Calculated properties

Q: What does PET-OMat-S (machine-learned potential) give for Zr6RuS [P-1]?
A: The conventional cell volume is 169.2 Å³ and the number of formula units Z is 1.

Task: estimate the r2SCAN meta-GGA result for trigonal HfMo3C2N2 [P3m1].
Answer: conventional cell volume 85.83 Å³ and number of atoms in the cell 8

Task: estimate the r2SCAN+rVV10 result for Lu(OH)2Cl [P21/m].
Answer: conventional cell volume (Z = 2) 135.6 Å³

Q: What does r2SCAN+D3(BJ) give for face-centered cubic Ar?
A: The conventional cell volume is 148.6 Å³ and the number of atoms in the cell is 4.

Q: What does GFN1-xTB (tight binding) give for AlGaP2 [P-4m2]?
A: The conventional cell volume is 87.65 Å³ and the number of atoms in the cell is 4.

Q: What does r2SCAN+rVV10 give for trigonal Rb2Al2Sb2O7 [P-3m1]?
A: The conventional cell volume (Z = 1) is 230.1 Å³.

Task: estimate the HSE06 hybrid DFT result for Sr2SSe [R3m].
Answer: conventional cell volume (hexagonal axes, 12 atoms) 352.6 Å³

Q: What does DFT (PBEsol) give for hexagonal titanium tin nitride (Ti3SnN2) [P6_3/mmc]?
A: The conventional cell volume is 148.3 Å³ and the number of atoms in the cell is 12.

Q: What does r2SCAN meta-GGA give for trigonal CsKTeF6 [P3]?
A: The conventional cell volume is 180.1 Å³ and the number of formula units Z is 1.

Task: estimate the r2SCAN+D4 result for orthorhombic Si2AsH7 [Cmc2_1].
Answer: conventional cell volume 579.2 Å³ and number of formula units Z 4

Q: What does revPBE give for tetragonal sodium gold chloride (NaAuCl2) [P4/mmm]?
A: The conventional cell volume (Z = 1) is 94.60 Å³.

Q: What does r2SCAN+SOC give for BaCdAl [I4/mmm]?
A: The conventional cell volume is 377.3 Å³, the number of atoms in the cell is 12 and the volume per atom is 31.44 Å³.

Task: estimate the DFT (PBEsol) result for rhombohedral Sn2GeSi3N8 [R3m].
Answer: conventional cell volume (hexagonal axes) 426.6 Å³ and number of atoms in the cell 42

Q: What does DFT (PBEsol) give for orthorhombic mercury phosphide (HgP2) [Pna2_1]?
A: The conventional cell volume (12 atoms) is 270.6 Å³.

Q: What does GFN1-xTB (tight binding) give for GeSi2N4 [Pm]?
A: The conventional cell volume is 165.1 Å³, the number of atoms in the cell is 14 and the volume per atom is 11.80 Å³.

Q: What does r2SCAN+rVV10 give for cubic GdXeBr3 [I4_132]?
A: The conventional cell volume (Z = 8) is 1578 Å³.

Q: What does r2SCAN+rVV10 give for triclinic C15H17ClCuN2O2 [P-1]?
A: The conventional cell volume is 700.0 Å³ and the number of formula units Z is 2.

Q: What does r2SCAN meta-GGA give for tetragonal GaBSb2 [P-4m2]?
A: The conventional cell volume is 92.81 Å³ and the number of formula units Z is 1.

Q: What does r2SCAN meta-GGA give for ScInO3 [R3c]?
A: The conventional cell volume (hexagonal axes) is 366.8 Å³, the number of formula units Z is 6 and the volume per atom is 12.23 Å³.

Q: What does DFT (PBEsol) give for trigonal titanium tantalum aluminum carbide (Ti3Ta3Al2C4) [P-3m1]?
A: The conventional cell volume is 152.6 Å³ and the number of atoms in the cell is 12.

Q: What does HSE06 hybrid DFT give for MgZrZn [P4/nmm]?
A: The conventional cell volume is 119.0 Å³, the number of atoms in the cell is 6 and the volume per atom is 19.83 Å³.

Q: What does DFT-LDA give for hexagonal tantalum lead sulfide (TaPbS2) [P6_3/mmc]?
A: The conventional cell volume (Z = 2) is 166.1 Å³ and the volume per atom is 20.76 Å³.

Task: estimate the PET-OMat-S (machine-learned potential) result for Al4SiN2S [Fmm2].
Answer: conventional cell volume 491.8 Å³ and number of atoms in the cell 32

Task: estimate the r2SCAN meta-GGA result for tetragonal AgAlGe2As4 [I-4].
Answer: conventional cell volume 375.8 Å³ and number of atoms in the cell 16

Task: estimate the r2SCAN meta-GGA result for RuV2O6 [P42/mnm].
Answer: conventional cell volume 178.9 Å³ and number of formula units Z 2

Q: What does r2SCAN meta-GGA give for tetragonal manganese iron germanide (Mn2Fe3Ge) [I4_1/amd]?
A: The conventional cell volume (24 atoms) is 296.6 Å³.

Q: What does DFT (PBEsol) give for hexagonal CaLa2Zn6 intermetallic [P6/mmm]?
A: The conventional cell volume (Z = 1) is 192.7 Å³ and the volume per atom is 21.41 Å³.

Task: estimate the r2SCAN meta-GGA result for tetragonal calcium tantalum oxide (Ca3Ta2O8) [I4_1/a].
Answer: conventional cell volume 1367 Å³ and number of formula units Z 8

Q: What does r2SCAN meta-GGA give for tetragonal TiRu2 intermetallic [I4/mmm]?
A: The conventional cell volume is 85.62 Å³ and the number of atoms in the cell is 6.

Q: What does r2SCAN meta-GGA give for hexagonal calcium gold silicide (CaAuSi) [P6_3/mmc]?
A: The conventional cell volume is 131.5 Å³ and the number of atoms in the cell is 6.

Task: estimate the PET-OMat-S (machine-learned potential) result for hexagonal Ca2Au3Zn6 intermetallic [P-62m].
Answer: conventional cell volume (Z = 1) 220.9 Å³

Task: estimate the r2SCAN meta-GGA result for monoclinic zirconium titanium carbide (ZrTiC) [C2/m].
Answer: conventional cell volume 182.9 Å³, number of formula units Z 4 and volume per atom 15.24 Å³